First-principles data

## BaSc2O2 (space group I4/mmm)
r²SCAN+rVV10 results
magnetic moment per atom: 0.00 Bohr magnetons per atom

## TlGdSiS4 (space group P21)
r²SCAN+rVV10 results
average partial charge on thallium by Bader partitioning: 0.70 e
average partial charge on gadolinium by Bader partitioning: 1.96 e
average partial charge on silicon by Bader partitioning: 2.70 e
average partial charge on sulfur by Bader partitioning: -1.34 e